First-principles data

Q: What does r2SCAN+rVV10 give for KAl2(PO4)2F·4H2O [Pba2]?
A: The electron effective mass is 0.57 electron masses.

Task: estimate the TASK result for CuAgCdSiTe4 [I-4, #82].
Answer: electron effective mass 0.13 electron masses

Q: What does r2SCAN+rVV10 give for K2NpCl6 [C2/m]?
A: The electron effective mass is 11.00 electron masses.

Task: estimate the r2SCAN+rVV10 result for SnP2Se3S3 [R3].
Answer: electron effective mass 0.35 electron masses

Task: estimate the GAM result for YAlO3 (yttrium monoaluminate) [P3m1, #156].
Answer: electron effective mass 0.43 electron masses

Task: estimate the r2SCAN+rVV10 result for C11H14N2OS [P-1].
Answer: electron effective mass 15.00 electron masses

Task: estimate the DFT-PBEsol result for Ga5Sb2AsS3 [Pmm2, #25] (remark: doubtful: the gap is so narrow that the bands may be inverted).
Answer: electron effective mass 0.21 electron masses

Task: estimate the DFT-PBEsol result for Mg2Zn2SiGeO8 [Cm, #8].
Answer: electron effective mass 0.33 electron masses

Q: What does HSE06+D3(BJ) give for C2H3N5O2 [P2_12_12_1, #19] (remark: doubtful)?
A: The electron effective mass is 7.16 electron masses.

Q: What does r2SCAN+rVV10 give for the cesium lithium plutonium sulfide Cs3LiPu2S6 [C2/m, #12]?
A: The electron effective mass is 13.00 electron masses.

Q: What does r2SCAN+rVV10 give for NaC3H2O3N3·H2O [P-1, #2]?
A: The electron effective mass is 6.50 electron masses.

Q: What does DFT (r2SCAN) give for the sodium calcium rhenium oxide Na3Ca3ReO8 [R-3m, #166]?
A: The electron effective mass is 4.10 electron masses.

Q: What does DFT (r2SCAN) give for the cesium barium calcium hydride Cs3BaCa2H9 [P-3m1, #164]?
A: The electron effective mass is 0.51 electron masses.

Q: What does r2SCAN+rVV10 give for Cs6Ho21S34Cl [C2/m, #12]?
A: The electron effective mass is 0.61 electron masses.

Task: estimate the DFT (LDA) result for the magnesium cadmium zinc selenide MgCdZnSe3 [P6_3mc, #186].
Answer: electron effective mass 0.10 electron masses

Q: What does HISS give for the indium bismuth sulfide InBiS4 [P2/c, #13]?
A: The electron effective mass is 0.27 electron masses.